First-principles data

compound	symmetry	theory	result
CuAu-ordered AgInSe2	-	AM05	conventional cell volume 110.3 Å³; number of atoms in the cell 4
NbRu2Zn	Immm	PET-OMAD-S (machine-learned potential)	conventional cell volume (8 atoms) 114.0 Å³